Calculated properties

formula & space group & theory & result \\
\hline
chalcopyrite copper indium telluride & - & optB88-vdW & cell volume 498.2 Å³; number of atoms in the cell 16 \\
GaAlAs$_2$ & P3m1, No. 156 & PBE & unit cell volume (4 atoms) 95.37 Å³ \\
Ti$_3$B$_5$C & P$\bar{6}$2m, No. 189 & r2SCAN & cell volume V (Z = 1) 74.88 Å³ \\
CaY2O4 & Fd-3m & r2SCAN+D3(BJ) & conventional cell volume 877.0 Å³; number of atoms in the cell 56 \\
Sr$_6$Ru$_3$O$_{14}$ & P3, No. 143 & r2SCAN & volume of the conventional unit cell 357.0 Å³; number of formula units Z 1 \\
Sc$_5$MgAl$_4$ & P4/mmm, No. 123 & r2SCAN & unit cell volume 199.1 Å³; number of atoms in the cell 10; volume per atom 19.91 Å³ \\
YIr$_2$B$_2$C & I4/mmm, No. 139 & MS2 & conventional cell volume 148.5 Å³; number of atoms in the cell 12 \\
SnC$_3$Si$_{12}$ & I$\bar{4}$m2, No. 119 & PET-OMAD-S (machine-learned potential) & volume of the unit cell (Z = 2) 531.7 Å³ \\
ScGaN$_2$ & P4/mmm, No. 123 & PBEsol & cell volume 41.72 Å³; number of formula units Z 1 \\
zinc sulphide & P4$_2$/mnm, No. 136 & PET-OMat-S (machine-learned potential) & unit cell volume (Z = 4) 170.0 Å³ \\
ZrIrSi & P$\bar{6}$2m, No. 189 & PBEsol & volume of the unit cell (Z = 3) 146.8 Å³; volume per atom 16.31 Å³ \\
MgLa$_2$Co$_2$ & Cmmm, No. 65 & PBEsol & unit cell volume (Z = 2) 228.1 Å³ \\
Ca$_2$AsI & P3m1, No. 156 & PBEsol & cell volume 133.3 Å³; number of formula units Z 1; volume per atom 33.34 Å³ \\
RaBi$_2$O$_4$ & C2/m, No. 12 & r2SCAN+rVV10 & volume of the conventional unit cell 547.7 Å³; number of atoms in the cell 28 \\
Y$_2$AsP & R$\bar{3}$m, No. 166 & r2SCAN & unit cell volume (hexagonal axes, 12 atoms) 285.6 Å³ \\
Ca$_3$Ni$_2$Si$_4$ & C2/m, No. 12 & r2SCAN & cell volume V 354.8 Å³; number of atoms in the cell 18 \\
Li$_3$AuO$_3$ & P4$_2$/mnm, No. 136 & LDA+U & volume of the conventional unit cell 285.9 Å³; number of formula units Z 4 \\
Hg$_5$MgS$_4$Te$_2$ & P3m1, No. 156 & PBEsol & cell volume V (Z = 1) 332.7 Å³; volume per atom 27.72 Å³ \\
Lu$_5$Ir$_3$ & P6$_3$/mcm, No. 193 & r2SCAN & cell volume 345.1 Å³; number of formula units Z 2 \\
MgZn$_2$HgTe$_4$ & I$\bar{4}$, No. 82 & SCAN+rVV10 & cell volume 489.0 Å³; number of atoms in the cell 16 \\
Zr$_2$TiCo$_6$Sn$_3$ & Immm, No. 71 & r2SCAN & volume of the conventional unit cell 357.1 Å³; number of formula units Z 2 \\
ScRh$_5$Sb & P4/mmm, No. 123 & HSE06 & unit cell volume 112.8 Å³; number of formula units Z 1 \\
Ti$_3$In & Pm$\bar{3}$m, No. 221 & r2SCAN & volume of the conventional unit cell 71.66 Å³; number of atoms in the cell 4 \\
PbBiSe$_2$F & P4/nmm, No. 129 & r2SCAN+rVV10 & unit cell volume (10 atoms) 247.1 Å³; volume per atom 24.71 Å³ \\
molybdenum & - & HSE06 & volume of the unit cell (2 atoms) 30.85 Å³ \\
copper & - & LAK & cell volume V (4 atoms) 48.70 Å³; volume per atom 12.18 Å³ \\
YAl & Cmcm, No. 63 & r2SCAN & unit cell volume 376.6 Å³; number of atoms in the cell 16 \\
CuAu-ordered copper indium sulfide & P$\bar{4}$m2, No. 115 & rMS-RPBEl & conventional cell volume (Z = 1) 86.82 Å³; volume per atom 21.70 Å³ \\
MnFeIr$_4$ & P4/mmm, No. 123 & r2SCAN & unit-cell volume 81.90 Å³; number of atoms in the cell 6 \\
B7NP6 & I-4m2 & r2SCAN+rVV10 & volume of the conventional unit cell (Z = 2) 301.8 Å³ \\
Ta$_6$GaAl & Pm$\bar{3}$, No. 200 & PET-OMat-S (machine-learned potential) & volume of the unit cell 140.6 Å³; number of formula units Z 1 \\
Ca$_2$YNi & Cmcm, No. 63 & r2SCAN & unit cell volume 496.8 Å³; number of formula units Z 4 \\